At the r2SCAN meta-GGA level, AgAl with Ga on 5 of 10 Al sites shows a relative volume change upon formation from the pure elements of -3.80 %, an enthalpy of formation of 0.00428 eV/atom and a reaction energy for formation from competing phases of 0.021 eV/atom. According to PET-OMAD-S (machine-learned potential), RbAuS in Cmcm, no. 63 has a lowest optical phonon frequency at Γ (imaginary shown as negative) of 28.52 cm⁻¹, an α_V/3 (300 K) of 29.51 ×10⁻⁶ K⁻¹, a mean Gruneisen parameter ⟨γ⟩ (300 K) of 0.932, a heat capacity C_p at room temperature of 72.90 J/(mol K) and a 298.15 K entropy of 142.11 J/(mol K). According to r2SCAN meta-GGA, OsSbSe in P2₁/c, no. 14 has a constant-volume heat capacity at 50 K of 16.5 J/(mol K), a constant-volume heat capacity at 100 K of 44.7 J/(mol K), a constant-volume heat capacity at 200 K of 64.8 J/(mol K), a constant-volume heat capacity at 298 K of 69.9 J/(mol K), a constant-volume heat capacity at 600 K of 73.5 J/(mol K) and a constant-volume heat capacity at 1000 K of 74.4 J/(mol K). According to r2SCAN meta-GGA, BaIn₆Ge₂ in P4/mmm, no. 123 has an energy above the hull (EAH) of 108 meV per atom, an E_coh of 2.87 eV atom⁻¹, a total DOS at the Fermi energy of 0.48 per eV per atom, an unrenormalized Sommerfeld coefficient γ_0 of 10.08 mJ/(mol K²) and a ρ_calc of 6.67 g/cm^3. According to r2SCAN meta-GGA, Sc₄SbN₃ in P6₃/mmc, no. 194 has a constant-volume heat capacity at 50 K of 17.6 J/(mol K), a constant-volume heat capacity at 100 K of 62.4 J/(mol K), a constant-volume heat capacity at 200 K of 130.4 J/(mol K), a constant-volume heat capacity at 298 K of 161.6 J/(mol K), a constant-volume heat capacity at 600 K of 188.8 J/(mol K) and a constant-volume heat capacity at 1000 K of 195.2 J/(mol K). At the r2SCAN meta-GGA level, Pt₂Al₃ in P3̄m1, no. 164 shows a vibrational entropy S_vib at T = 50 K of 12.5 J/(mol K), a vibrational entropy S_vib at T = 100 K of 44.0 J/(mol K), a vibrational entropy S_vib at T = 200 K of 102.5 J/(mol K), a vibrational entropy S_vib at T = 298 K of 145.0 J/(mol K), a vibrational entropy S_vib at T = 600 K of 227.5 J/(mol K) and a vibrational entropy S_vib at T = 1000 K of 290.0 J/(mol K). At the PBEsol+DMFT level, NiB₄ in R3̄m, no. 166 (ε_biax = +1% in the (0001) plane) shows a linear specific heat coefficient γ of 2.005 mJ/(mol K²). According to r2SCAN meta-GGA, ScPtGe in P6₃mc, no. 186 has an energy above the hull (EAH) of 38 meV per atom, an E_coh of 5.64 eV atom⁻¹, a total DOS at the Fermi energy of 0.52 per eV per atom, an unrenormalized Sommerfeld coefficient γ_0 of 3.66 mJ/(mol K²), a ρ_calc of 9.90 g/cm^3 and a DFT+SOC formation energy of -1.102 eV atom⁻¹. At the r2SCAN+rVV10 level, amorphous Zr₂₅.₇Ge₁.₇Te₆O₆₆.₇ (remark: a learned potential made the glass) shows a phonon contribution to the entropy at room temperature of 2.37 k_B per atom and a phonon zero-point energy of 67.6 meV per atom. According to r2SCAN meta-GGA, Zr₂Pd₃Si₄ in Cmce, no. 64 has an energy above the hull (EAH) of 56 meV per atom, an E_coh of 5.46 eV atom⁻¹, a total DOS at the Fermi energy of 0.37 per eV per atom, an unrenormalized Sommerfeld coefficient γ_0 of 7.83 mJ/(mol K²) and a ρ_calc of 7.30 g/cm^3. According to r2SCAN, quasi-harmonic to first order, at constant pressure, with the electrons' part, if any, Ti₈GeSi₇ in P1̄, no. 2 has a C_p(300 K) from r2SCAN of 347 J/(mol K). At the r2SCAN+rVV10, quasi-harmonic to first order, at constant pressure, with the electrons' part, if any level, TiAsTe in Immm shows a C_p(300 K) from r2SCAN of 72.0 J/(mol K). At the r2SCAN+rVV10, harmonic, at constant volume level, Ba2Y2Sc6In4O3 in I4/mmm shows a harmonic vibrational heat capacity at 298 K calculated with r2SCAN of 393 J/(mol K). According to r2SCAN meta-GGA, Ba2Ir3PdSb4 in P-4m2 has an energy above the hull (EAH) of 27 meV per atom, an E_coh of 4.64 eV atom⁻¹, a total DOS at the Fermi energy of 0.55 per eV per atom, an unrenormalized Sommerfeld coefficient γ_0 of 13.0 mJ/(mol K²), a ρ_calc of 10.24 g/cm^3 and a DFT+SOC formation energy of -0.651 eV atom⁻¹. According to r2SCAN meta-GGA, Ba2MgRuO6 in Fm-3m has an energy above the hull (EAH) of 0.0 meV per atom, an E_coh of 5.28 eV atom⁻¹, a total DOS at the Fermi energy of 0.56 per eV per atom, an unrenormalized Sommerfeld coefficient γ_0 of 13.2 mJ/(mol K²) and a ρ_calc of 6.30 g/cm^3. At the r2SCAN meta-GGA level, Ce₂Ni₁₂As₇ in P6̄, no. 174 shows an energy above the hull (EAH) of 10 meV per atom, an E_coh of 4.54 eV atom⁻¹, a total DOS at the Fermi energy of 0.60 per eV per atom, an unrenormalized Sommerfeld coefficient γ_0 of 29.8 mJ/(mol K²) and a ρ_calc of 8.58 g/cm^3. At the DFT (PBEsol) level, Ca₂PtAu in Fm3̄m, no. 225 shows a lowest optical phonon frequency at Γ (imaginary shown as negative) of 53.44 cm⁻¹, an α_V/3 (300 K) of 18.15 ×10⁻⁶ K⁻¹, a mean Gruneisen parameter ⟨γ⟩ (300 K) of 1.973, a heat capacity C_p at room temperature of 100.72 J/(mol K) and a 298.15 K entropy of 180.76 J/(mol K). At the r2SCAN meta-GGA level, Pd₅In₂Ga in Pbam, no. 55 shows an energy above the hull (EAH) of 0.0 meV per atom, an E_coh of 4.13 eV atom⁻¹, a total DOS at the Fermi energy of 0.38 per eV per atom, an unrenormalized Sommerfeld coefficient γ_0 of 7.12 mJ/(mol K²) and a ρ_calc of 10.79 g/cm^3. According to PBEsol+DMFT, TaMoCN in Pmn2₁, no. 31 (lattice fixed to that of TaNbCN) has a linear specific heat coefficient γ of 5.376 mJ/(mol K²). At the PBEsol+DMFT level, MoIr in P4/mmm, no. 123 shows a linear specific heat coefficient γ of 2.562 mJ/(mol K²). According to r2SCAN meta-GGA, La₂O₂Se in P3̄m1, no. 164 has a constant-volume heat capacity at 50 K of 29.0 J/(mol K), a constant-volume heat capacity at 100 K of 66.5 J/(mol K), a constant-volume heat capacity at 200 K of 100.0 J/(mol K), a constant-volume heat capacity at 298 K of 112.0 J/(mol K), a constant-volume heat capacity at 600 K of 121.0 J/(mol K) and a constant-volume heat capacity at 1000 K of 123.5 J/(mol K). According to r2SCAN meta-GGA, Ba₂Ag₅Zn₄ in C2/m, no. 12 has an energy above the hull (EAH) of 79 meV per atom, an E_coh of 2.37 eV atom⁻¹, a total DOS at the Fermi energy of 0.39 per eV per atom, an unrenormalized Sommerfeld coefficient γ_0 of 10.2 mJ/(mol K²) and a ρ_calc of 6.92 g/cm^3. At the r2SCAN meta-GGA level, NaClO₄·H₂O in C2/c, no. 15 shows a constant-volume heat capacity at 50 K of 42.3 J/(mol K), a constant-volume heat capacity at 100 K of 74.7 J/(mol K), a constant-volume heat capacity at 200 K of 113.4 J/(mol K), a constant-volume heat capacity at 298 K of 138.6 J/(mol K), a constant-volume heat capacity at 600 K of 178.2 J/(mol K) and a constant-volume heat capacity at 1000 K of 197.1 J/(mol K). According to r2SCAN meta-GGA, Sr₂Au₇Ge in P4̄m2, no. 115 has an energy above the hull (EAH) of 94 meV per atom, an E_coh of 3.60 eV atom⁻¹, a total DOS at the Fermi energy of 0.32 per eV per atom, an unrenormalized Sommerfeld coefficient γ_0 of 7.5 mJ/(mol K²), a ρ_calc of 12.04 g/cm^3 and a DFT+SOC formation energy of -0.456 eV atom⁻¹. According to r2SCAN meta-GGA, TiV2B2 in P4/mbm has an energy above the hull (EAH) of 92 meV per atom, an E_coh of 5.96 eV atom⁻¹, a total DOS at the Fermi energy of 0.65 per eV per atom, an unrenormalized Sommerfeld coefficient γ_0 of 7.70 mJ/(mol K²) and a ρ_calc of 5.51 g/cm^3. According to r2SCAN meta-GGA, BaAlSiF in P4/nmm, no. 129 has an energy above the hull (EAH) of 0.0 meV per atom, an E_coh of 4.61 eV atom⁻¹, a total DOS at the Fermi energy of 0.12 per eV per atom, an unrenormalized Sommerfeld coefficient γ_0 of 1.08 mJ/(mol K²) and a ρ_calc of 4.02 g/cm^3. According to r2SCAN meta-GGA, Y₃In in Pm3̄m, no. 221 has an energy above the hull (EAH) of 30 meV per atom, an E_coh of 4.03 eV atom⁻¹, a total DOS at the Fermi energy of 0.69 per eV per atom, an unrenormalized Sommerfeld coefficient γ_0 of 6.52 mJ/(mol K²) and a ρ_calc of 5.46 g/cm^3. At the PBEsol+DMFT level, WPtPd in Imm2, no. 44 shows a linear specific heat coefficient γ of 4.017 mJ/(mol K²). According to r2SCAN meta-GGA, Nb₁₃Pd₃ in Amm2, no. 38 has an energy above the hull (EAH) of 35 meV per atom, an E_coh of 6.11 eV atom⁻¹, a total DOS at the Fermi energy of 0.84 per eV per atom, an unrenormalized Sommerfeld coefficient γ_0 of 31.7 mJ/(mol K²) and a ρ_calc of 9.09 g/cm^3. According to r2SCAN meta-GGA, LuZnSn2 in P4/nmm has an energy above the hull (EAH) of 33 meV per atom, an E_coh of 3.46 eV atom⁻¹, a total DOS at the Fermi energy of 0.39 per eV per atom, an unrenormalized Sommerfeld coefficient γ_0 of 3.68 mJ/(mol K²), a ρ_calc of 8.91 g/cm^3 and a DFT+SOC formation energy of -0.376 eV atom⁻¹. According to r2SCAN meta-GGA, ScHf₂Zr₈ in P1̄, no. 2 has an energy above the hull (EAH) of 117 meV per atom, an E_coh of 5.57 eV atom⁻¹, a total DOS at the Fermi energy of 1.11 per eV per atom, an unrenormalized Sommerfeld coefficient γ_0 of 28.8 mJ/(mol K²), a ρ_calc of 7.31 g/cm^3 and a DFT+SOC formation energy of 0.091 eV atom⁻¹. According to r2SCAN meta-GGA, YRhPtSi₂ in P4/nmm, no. 129 has an energy above the hull (EAH) of 0.0 meV per atom, an E_coh of 6.12 eV atom⁻¹, a total DOS at the Fermi energy of 0.30 per eV per atom, an unrenormalized Sommerfeld coefficient γ_0 of 3.50 mJ/(mol K²), a ρ_calc of 8.79 g/cm^3 and a DFT+SOC formation energy of -1.199 eV atom⁻¹.